DFT results

crystal  space group  functional  result
C14 ZrOs2  -  r2SCAN  states at Fermi level with spin-orbit coupling 0.85 per eV per atom; cohesive energy with spin-orbit coupling 7.51 eV/atom
Ta2WRh9 intermetallic  #123  r2SCAN  states at Fermi level with spin-orbit coupling 0.48 per eV per atom; cohesive energy with spin-orbit coupling 6.34 eV/atom
Sc3ZrPt4 intermetallic  #139  r2SCAN  states at Fermi level with spin-orbit coupling 0.66 per eV per atom; cohesive energy with spin-orbit coupling 5.97 eV/atom
KIrIn3  Pm-3m  r2SCAN  states at Fermi level with spin-orbit coupling 0.50 per eV per atom
V4W5Mo4 intermetallic  #12  r2SCAN  states at Fermi level with spin-orbit coupling 0.47 per eV per atom
Na2Tl2IrO6 (sodium thallium iridium oxide)  #12  r2SCAN  states at Fermi level with spin-orbit coupling 0.28 per eV per atom
Ti4Ir5Zn  P4/mmm  r2SCAN  states at Fermi level with spin-orbit coupling 0.64 per eV per atom; cohesive energy with spin-orbit coupling 6.04 eV/atom
Hf3TiCr8  P3m1  r2SCAN  states at Fermi level with spin-orbit coupling 0.56 per eV per atom; cohesive energy with spin-orbit coupling 4.11 eV/atom
CsYCu2Sb2 (cesium yttrium copper antimonide)  #164  r²SCAN+rVV10  states at Fermi level with spin-orbit coupling 0.16 per eV per atom
Zr6IrGe2 (zirconium iridium germanide)  #189  r2SCAN  states at Fermi level with spin-orbit coupling 1.08 per eV per atom
ordered PtSn0.5Si0.5  #59  r2SCAN  states at Fermi level with spin-orbit coupling 0.32 per eV per atom
SrAu11Zn intermetallic  #12  r2SCAN  states at Fermi level with spin-orbit coupling 0.28 per eV per atom
Ba3AsAt2  #12  r²SCAN+rVV10  states at Fermi level with spin-orbit coupling 0.48 per eV per atom
Mg3Au3Zn2  Immm  r2SCAN  states at Fermi level with spin-orbit coupling 0.28 per eV per atom
Mg3Pd3Sn intermetallic  #65  r2SCAN  states at Fermi level with spin-orbit coupling 0.36 per eV per atom
Sr2PtAg2 intermetallic  #63  r2SCAN  states at Fermi level with spin-orbit coupling 0.39 per eV per atom
ZrTiTaNb intermetallic  #216  r2SCAN  states at Fermi level with spin-orbit coupling 1.26 per eV per atom; cohesive energy with spin-orbit coupling 5.94 eV/atom
USe2Cl  #63  r²SCAN+rVV10  states at Fermi level with spin-orbit coupling 0.41 per eV per atom
PbCuOsO5 (lead copper osmium oxide)  #15  r²SCAN+U  states at Fermi level with spin-orbit coupling 0.10 per eV per atom
MgInSn4 intermetallic  #12  r2SCAN  states at Fermi level with spin-orbit coupling 0.46 per eV per atom
Ag5AuZn4  C2/m  r2SCAN  states at Fermi level with spin-orbit coupling 0.25 per eV per atom
MoIr intermetallic  #123  r2SCAN  states at Fermi level with spin-orbit coupling 0.46 per eV per atom
Ca2TaIr4Ge3  P-4m2  r2SCAN  states at Fermi level with spin-orbit coupling 0.49 per eV per atom
Sr3Au2Ga9  Immm  r2SCAN  states at Fermi level with spin-orbit coupling 0.30 per eV per atom